DFT results

vanadyl phosphate [P4/nmm, No. 129] was studied in r2SCAN+D3(BJ), where its electron band mass equals 2.13 m_e.
C$_{11}$H$_{12}$O$_{5}$ [P-1, No. 2] was studied in r2SCAN+rVV10, where its electron band mass equals 9.90 m_e.
C14H14ClN [P-1] was studied in r2SCAN+rVV10, where its electron band mass equals 2.80 m_e.
Within mTASK, Sr$_{2}$TaNbN$_{2}$O$_{4}$ [P4cc, No. 103] (under 5 GPa pressure) is found to have an electron band mass of 0.58 m_e.
RbCaIrH6 [F-43m] was studied in PBEsol, where its electron band mass equals 0.66 m_e.
KCu3O2 [P-3m1] was studied in PBEsol, where its electron band mass equals 1.03 m_e.
Within r²SCAN, Li$_{3}$AgS$_{2}$ [Ibam, No. 72] is found to have an electron band mass of 0.45 m_e.
TlRuBr$_{6}$ [C2/m, No. 12] was studied in r2SCAN+rVV10, where its electron band mass equals 3.80 m_e.
InAl$_{3}$As$_{2}$P$_{2}$ [P3m1, No. 156] (-0.5% uniaxial deformation along [11-20]) was studied in PBEsol (remark: doubtful), where its electron band mass equals 0.36 m_e.
Cs$_{2}$Hg$_{3}$I$_{8}$ [Cm, No. 8] was studied in r2SCAN+rVV10, where its electron band mass equals 0.41 m_e.
Al2Ge2O7 [Fd-3m] was studied in PBEsol, where its electron band mass equals 0.27 m_e.
Within HLE17, PbHfN$_{2}$ [P4/nmm, No. 129] is found to have an electron band mass of 0.28 m_e.
CeY$_{2}$PuO$_{8}$ [Pmmm, No. 47] was studied in r²SCAN, where its electron band mass equals 7.70 m_e.
Within PBEsol, CsHgBiF$_{6}$ [P312, No. 149] (remark: doubtful) is found to have an electron band mass of 6.13 m_e.
Within r2SCAN+rVV10, Rb$_{3}$Tl$_{3}$PuBr$_{8}$ [R-3m, No. 166] is found to have an electron band mass of 0.62 m_e.
Within r2SCAN+rVV10, C16H12BrNO2 [P-1] is found to have an electron band mass of 4.10 m_e.
Within WC, KCuS [Cmcm, No. 63] is found to have an electron band mass of 0.18 m_e.
KGd2CuMo4O16 [C2/c] was studied in r²SCAN, where its electron band mass equals 4.60 m_e.
Within r²SCAN, NH$_{4}$PbCl$_{3}$ [R3, No. 146] is found to have an electron band mass of 0.57 m_e.
CdAl$_{4}$Sb$_{4}$S [R3m, No. 160] was studied in PBEsol, where its electron band mass equals 0.12 m_e.
Within r²SCAN, Cs$_{3}$Na$_{3}$P$_{2}$ [P3m1, No. 156] (remark: doubtful: the gap is so narrow that the bands may be inverted) is found to have an electron band mass of 0.15 m_e.
C4H14N2O10Te2V2 [P21/c] was studied in r2SCAN+U+rVV10, where its electron band mass equals 14.00 m_e.
Within r2SCAN+rVV10, Na$_{3}$NdHo$_{2}$Se$_{6}$ [C2/m, No. 12] is found to have an electron band mass of 0.50 m_e.
Within LDA, wolframite-type gallium tantalate is found to have an electron band mass of 0.91 m_e.
Within PBEsol, Al$_{5}$Ga$_{3}$As$_{8}$ [Pmm2, No. 25] is found to have an electron band mass of 0.10 m_e.
Within r²SCAN, Ca$_{2}$ZrSnN$_{4}$ [P2/m, No. 10] is found to have an electron band mass of 0.45 m_e.
Mg$_{3}$TeSe$_{2}$ [Immm, No. 71] ((010) plane strained biaxially by +1%) was studied in WC, where its electron band mass equals 0.26 m_e.
Within optB88-vdW, Sc2PbSnO6 [R3] is found to have an electron band mass of 0.83 m_e.
sodium tetrafluoroaluminate [P2$_{1}$/c, No. 14] was studied in r²SCAN, where its electron band mass equals 0.57 m_e.
Within r2SCAN+rVV10, NH$_{4}$SbF$_{6}$ [C2/c, No. 15] is found to have an electron band mass of 0.82 m_e.
Within r2SCAN+U, Ca2MnHfO6 [P21/c] is found to have an electron band mass of 0.84 m_e.
Fr$_{2}$PoBr$_{2}$Cl$_{4}$ [I4/mmm, No. 139] was studied in r2SCAN+rVV10, where its electron band mass equals 0.60 m_e.